Compound & Symmetry & Functional & Remark & Magnetic moment [μB/formula unit] \\
\hline
AcIr$_2$Al$_5$ & Immm, orthorhombic & r2SCAN+rVV10 & - & 0.00 \\
Ba$_2$TmNbO$_6$ & I4/m, tetragonal & DFT-PBE & 4f moments left out & 0.00 \\
Ba24Sr11TiO36 & P1 & DFT-r2SCAN & the magnetic order is undecided & 0.86 \\
Ag2PbBr4 & P4/mmm & DFT-r2SCAN & - & 0.00 \\